r2SCAN+rVV10 predicts that TiPt8 [I4/mmm, #139] has a unit cell volume (18 atoms) of 269.6 Å³ and a volume per atom of 14.98 Å³. HISS predicts that Fe4Al3Si [P4/mmm, #123] has a cell volume of 89.30 Å³, a number of formula units Z of 1 and a volume per atom of 11.16 Å³. GGA-PBEsol predicts that Hf4InC2As [P-6m2, #187] has a volume of the conventional unit cell of 130.6 Å³ and a number of atoms in the cell of 8. DFT-LDA predicts that ZnWO4 [C2/c, #15] has a unit cell volume (Z = 4) of 267.6 Å³ and a volume per atom of 11.15 Å³.